Computed values

Calculations on Mg2Cu2Ga (Immm) with r²SCAN yield a states at the Fermi level per eV per atom of its element (Cu 3d) of 0.080, a states at the Fermi level per eV per atom of its element (Ga 4s) of 0.057 and a states at the Fermi level per eV per atom of its element (Ga 4p) of 0.49.
Calculations on Hf2TaSi2 (P4/mbm) with r²SCAN yield a states at the Fermi level per eV per atom of its element (Hf 5d) of 0.38, a states at the Fermi level per eV per atom of its element (Ta 5d) of 0.56 and a states at the Fermi level per eV per atom of its element (Si 3p) of 0.061.
Calculations on V2Mo4Ge3C3 (C2/c) with r²SCAN yield a states at the Fermi level per eV per atom of its element (V 3d) of 1.01, a states at the Fermi level per eV per atom of its element (Mo 4d) of 0.79, a states at the Fermi level per eV per atom of its element (Ge 4s) of 0.038, a states at the Fermi level per eV per atom of its element (Ge 4p) of 0.22 and a states at the Fermi level per eV per atom of its element (C 2p) of 0.095.
Calculations on Nb2Mn3Fe (C2) with r²SCAN yield a states at the Fermi level per eV per atom of its element (Nb 4d) of 0.85, a states at the Fermi level per eV per atom of its element (Mn 3d) of 0.65 and a states at the Fermi level per eV per atom of its element (Fe 3d) of 0.75.
With r²SCAN, we obtain for Mg3Pd2Ag2 (C2/m) a states at the Fermi level per eV per atom of its element (Pd 4d) of 0.11 and a states at the Fermi level per eV per atom of its element (Ag 4d) of 0.028.
With r²SCAN, we obtain for Ti6ZnAl (P4/mmm) a states at the Fermi level per eV per atom of its element (Ti 3d) of 1.01, a states at the Fermi level per eV per atom of its element (Zn 3d) of 0.019 and a states at the Fermi level per eV per atom of its element (Al 3p) of 0.12.
Calculations on CaAu10Sn (Pmmm) with r²SCAN yield a states at the Fermi level per eV per atom of its element (Ca 3d) of 0.24, a states at the Fermi level per eV per atom of its element (Au 5d) of 0.11, a states at the Fermi level per eV per atom of its element (Sn 5s) of 0.060 and a states at the Fermi level per eV per atom of its element (Sn 5p) of 1.23.
With r²SCAN, we obtain for Pd6AgZn (C2/m) a states at the Fermi level per eV per atom of its element (Pd 4d) of 1.01, a states at the Fermi level per eV per atom of its element (Ag 4d) of 0.086 and a states at the Fermi level per eV per atom of its element (Zn 3d) of 0.005.
With r²SCAN, we obtain for CrRh9Pt2 (P4/mmm) a states at the Fermi level per eV per atom of its element (Cr 3d) of 0.76, a states at the Fermi level per eV per atom of its element (Rh 4d) of 1.22 and a states at the Fermi level per eV per atom of its element (Pt 5d) of 0.96.
Calculations on YNiCu2 (Cmcm) with r²SCAN yield a states at the Fermi level per eV per atom of its element (Y 4d) of 0.59, a states at the Fermi level per eV per atom of its element (Ni 3d) of 0.46 and a states at the Fermi level per eV per atom of its element (Cu 3d) of 0.090.
Calculations on CoAuTe2 (R-3m) with r²SCAN yield a states at the Fermi level per eV per atom of its element (Co 3d) of 0.42, a states at the Fermi level per eV per atom of its element (Au 5d) of 0.026, a states at the Fermi level per eV per atom of its element (Te 5s) of 0.031 and a states at the Fermi level per eV per atom of its element (Te 5p) of 0.22.
With r²SCAN, we obtain for Ag2MgAlS4 (I-4) a states at the Fermi level per eV per atom of its element (Ag 4d) of 0.56, a states at the Fermi level per eV per atom of its element (Al 3p) of 0.031 and a states at the Fermi level per eV per atom of its element (S 3p) of 0.75.